Calculations on amorphous Si86Mg14 oxynitride with 20% N with r2SCAN+rVV10 (remark: a learned potential made the glass; this method failed its lab check; its conductivities tend to be low) yield a harmonic (Allen-Feldman) thermal conductivity at 100 K of 0.460 W/m·K, a harmonic (Allen-Feldman) thermal conductivity at 150 K of 0.678 W/m·K, a harmonic (Allen-Feldman) thermal conductivity at 200 K of 0.833 W/m·K, a harmonic (Allen-Feldman) thermal conductivity at 250 K of 0.945 W/m·K, a harmonic (Allen-Feldman) thermal conductivity at 400 K of 1.14 W/m·K and a harmonic (Allen-Feldman) thermal conductivity at 500 K of 1.21 W/m·K.
Calculations on Se on As's site in FeAs4 in C2221 (site 8c at 0.18 0.19 0.62) with r2SCAN with HSE06 band edges yield a number of unpaired electrons per defect of charge +1 of 0.00 and a number of unpaired electrons per defect of charge 0 of 1.
With r2SCAN+U, we obtain for Rb2NaCeF6 in I4/m a n(F 2p) per atom summed over filled states of 5.6 and a fluorine 2p band centre (filled states only, valence band top at zero) of -5.38 eV.
With HSE06, we obtain for monoclinic Mg$_{4}$Zn$_{3}$CdTe$_{8}$ in C2 an E$_{f}$ of -0.81 eV atom⁻¹.